When cubic Laves phase TiCo2 is calculated with PBEsol+DMFT, the electronic specific-heat coefficient γ is 15.237 mJ/(mol K²).
When the Mn-Al compound MnAl5 (space group Amm2, orthorhombic) is calculated with PBEsol+DMFT, the electronic specific-heat coefficient γ is 5.634 mJ/(mol K²).